compound & space group & case & method & result \\
\hline
ScAl$_2$N$_3$ & I$\bar{4}$m2, tetragonal & - & PET-OMAD-S (machine-learned potential) & volume 11.6 Å³/atom \\
(101)-oriented beta-YF$_3$ surface & - & terminated by F over F, from the bulk band edges & HSE & surface electron affinity 0.60 eV \\
YAgSn$_2$Se$_4$ & P2/m, monoclinic & conduction electrons & HSE06+SOC & highest power factor over relaxation time (300 K) 17 ×10¹⁰ W/(m K² s); highest power factor over relaxation time (600 K) 46 ×10¹⁰ W/(m K² s); highest power factor over relaxation time (900 K) 78 ×10¹⁰ W/(m K² s) \\
Mg30CdZnO32 & P4/mmm & at 600 K & r²SCAN & lattice thermal conductivity within one 100 nm grain (a) 6.5 W/(m K); lattice thermal conductivity within one 100 nm grain (b) 6.5 W/(m K); lattice thermal conductivity within one 100 nm grain (c) 7.2 W/(m K) \\
ordered Ga$_{0.75}$Al$_{0.25}$As$_{0.5}$Sb$_{0.5}$ & Pmm2, orthorhombic & biaxial ε$_∥$ = -0.8%, (100) plane & r²SCAN & lowest optical phonon at the zone centre (negative if imaginary) 54.85 cm⁻¹ \\
Ga3AsTe2Se & Cm & Fe on Ga's site & r2SCAN+rVV10, against HSE06's band edges & defect's acceptor level, above the valence-band top 0.64 eV; defect's deepest level, from the nearer band edge 0.64 eV \\
ScNiPdAu & I$\bar{4}$m2, tetragonal & - & r²SCAN & shear modulus 56.6 GPa; Young's modulus 151 GPa; Poisson ratio 0.34; density 11 g/cm³; hydrostatic bulk modulus 154 GPa; universal anisotropy index 0.73 \\
Mg2ZrTiO6 & R3 & +2% biaxial strain in the (11-20) plane & GGA-PBEsol & median energy of the optical transitions 6.950 eV; energy relative to the unstrained cell 7.182 meV/atom; mean in-plane stress, positive in tension 5.472 GPa \\
FePt4Cu3 & P4/mmm & - & r²SCAN & theoretical band gap with spin-orbit coupling 0.00 eV \\
Sr2PtZn7 & P-4m2 & - & r²SCAN & states at the Fermi level per eV per atom of its element (Sr 4d) 0.73; states at the Fermi level per eV per atom of its element (Pt 5d) 0.23; states at the Fermi level per eV per atom of its element (Zn 3d) 0.007 \\
Sc$_2$HfPt$_2$ & P$\bar{3}$m1, trigonal & - & r²SCAN & density of states within about 0.2 eV of the Fermi level 0.478 states/eV per atom; Drude plasma energy (mean over directions) 3.124 eV; Drude plasma energy (in the basal plane) 3.335 eV; Drude plasma energy (along c) 2.653 eV; resistivity times mean free path, ρλ (mean over directions) 20.98 10⁻¹⁶ Ω m²; resistivity times mean free path, ρλ (in the basal plane) 18.94 10⁻¹⁶ Ω m² \\
Rb2Mg(SO4)2·6H2O & P21/c & - & r2SCAN shifted to the HSE06 gap & onset of direct absorption at 1 per μm 8.06 eV; theoretical onset above band gap 1.01 eV; onset of direct absorption at 10 per μm 9.12 eV; direct absorption at 589 nm 0.00 per μm; efficiency of an ideal solar cell 0.5 μm thick by direct absorption 0.0 % \\